{"compound": "AlHfIr2", "space_group": "#225", "method": "rev-vdW-DF2", "cell volume V [Å³]": 251.8, "number of atoms in the cell": 16}
{"compound": "Gd3ZrAs4", "space_group": "#221", "method": "DFT (r2SCAN)", "volume of the conventional unit cell (Z = 1) [Å³]": 191.4, "volume per atom [Å³]": 23.93}
{"compound": "ordered Sn0.5Ge0.5Pb3", "space_group": "#111", "method": "DFT (PBEsol)", "unit cell volume [Å³]": 303.0, "number of atoms in the cell": 8, "volume per atom [Å³]": 37.88}
{"compound": "In4PN3", "space_group": "P-43m", "method": "DFT (PBEsol)", "unit cell volume [Å³]": 141.5, "number of formula units Z": 1}
{"compound": "In2AlGaP4", "space_group": "#6", "method": "DFT (PBE)", "unit cell volume (8 atoms) [Å³]": 187.7}
{"compound": "K2Ge4O7", "space_group": "P-3", "method": "DFT (r2SCAN)", "unit cell volume (Z = 1) [Å³]": 221.3}
{"compound": "NbCl4", "space_group": "#12", "method": "r2SCAN+rVV10", "volume of the conventional unit cell (20 atoms) [Å³]": 485.8}
{"compound": "OsI2Cl8", "space_group": "#12", "method": "r2SCAN+rVV10", "unit cell volume [Å³]": 645.7, "number of formula units Z": 2}